{"compound": "KBi(C2O4)2·5H2O", "space_group": "Fdd2", "method": "r2SCAN+rVV10", "atomic volume [Å³/atom]": 10.3}